Calculations on trigonal In2Al2STe3 (space group P3m1) with HSE06+D3 yield a theoretical minimum vertical band gap of 1.232 eV and a harmonic average of the effective mass of holes over crystal directions of 0.383 mₑ.
Calculations on KBa7Fe2Ti3Nb3O24 (space group R3m) with r2SCAN+U yield an E_form of -3.10 eV atom⁻¹.
Calculations on monoclinic CoTeO4 (space group P21/c) with r2SCAN+U yield a stiffness matrix element C46 of -46.0 GPa.
Calculations on orthorhombic Li2VBr4 (space group Cmmm) with r2SCAN + SOC yield an orbital magnetic moment of vanadium with spins along the b axis of -0.007 μB and a μ_orb of V (spins ∥ a) of -0.006 μB.